Computed values

1. a-SiAlO$_x$N$_y$ (Si:Al = 88:12, O:N = 15:85): r2SCAN meta-GGA (remark: a learned potential made the glass) static dielectric constant 8.325
2. a-Zn$_{0.56}$In$_{0.24}$Si$_{0.2}$O$_{1.32}$: r2SCAN meta-GGA (remark: a learned potential made the glass) static dielectric constant 12.543